First-principles data

| formula | symmetry | functional | remark | result |
|---|---|---|---|---|
| MgSc₂WTe₆ | P1 | r²SCAN+rVV10 | - | unit-cell volume (Z = 8) 2344 Å³ |
| Pb₇GeO₁₆ | Immm | HSEsol | - | unit cell volume 620.6 Å³; number of atoms in the cell 48 |
| FeIr₃Pd₃ | Cm | GGA-PBEsol | not the ground state | unit-cell volume 194.6 Å³; number of formula units Z 2 |
| Hf2TiSe4S2 | C2/m | r²SCAN+D3(BJ) | - | unit cell volume (Z = 2) 419.0 Å³ |
| MgIn₂Se₂S₂ | P2/m | r²SCAN+rVV10 | - | volume of the unit cell 155.5 Å³; number of formula units Z 1; volume per atom 22.21 Å³ |
| Eu₂Cd₂SiP | Pmmn | PBE+U | - | unit cell volume (24 atoms) 605.3 Å³ |
| Ge2SnSi5 | Cm | r2SCAN meta-GGA | - | conventional cell volume 378.7 Å³; number of formula units Z 2 |
| ScInCdAl | Pmmm | r2SCAN meta-GGA | - | cell volume V 80.86 Å³; number of atoms in the cell 4 |
| Cs₂AgGaF₆ | Fm-3m | GGA-PBEsol | - | unit-cell volume (Z = 4) 670.4 Å³ |
| CsNaV₂Br₈ | R-3 | r²SCAN+U+rVV10 | - | unit-cell volume (hexagonal axes) 1185 Å³; number of formula units Z 3 |
| L10 TiGa | - | r2SCAN meta-GGA | - | volume of the conventional unit cell 30.86 Å³; number of atoms in the cell 2 |
| Sr2Co4AsSb3 | Amm2 | GGA-PBE | - | unit cell volume 412.2 Å³; number of formula units Z 2 |